DFT results

Calculations on Pb4HgSSe4 [R3m] with PET-OMat-S (machine-learned potential) (remark: doubtful: it relaxed to a cell whose proportions differ from the given one's by over 8%) yield an energy of formation of -0.4 eV per atom. With DFT (LDA), we obtain for NaLaSn2O6 [P4/mmm] (remark: doubtful: it includes the strain energy of another functional's geometry) an energy of formation of -2.4 eV per atom. Calculations on Au2ZnSn2 [P21/m] with DFT-r2SCAN yield an energy of formation of -0.1 eV per atom. Calculations on K2In3GaBr6 [C2/m] with r²SCAN+rVV10 yield an energy of formation of -1.1 eV per atom. With DFT-r2SCAN, we obtain for LiSr2B5O10 [P21/m] an energy of formation of -2.8 eV per atom. With DFT-HSE06, we obtain for Au2MgSiSeTe3 [P1] (remark: doubtful: it includes the strain energy of another functional's geometry) an energy of formation of -0.3 eV per atom. Calculations on LaSnSbSe6 [P312] with r²SCAN+D3(BJ) (remark: doubtful: it includes the strain energy of another functional's geometry) yield an energy of formation of -0.7 eV per atom. Calculations on LiTiNbO5 [Cmc21] with DFT-r2SCAN yield an energy of formation of -3.0 eV per atom. With PET-MAD-S 1.6 (machine-learned potential), we obtain for ZrNbGe2Sb2 [P4mm] an energy of formation of -0.5 eV per atom. With DFT-r2SCAN, we obtain for Sr3NiZn2 [Pnma] an energy of formation of -0.1 eV per atom. With DFT-HSE06, we obtain for YB2C [Pmma] (remark: doubtful: it includes the strain energy of another functional's geometry) an energy of formation of -0.5 eV per atom. Calculations on CaZnSn [P63mc] with DFT-r2SCAN yield an energy of formation of -0.6 eV per atom.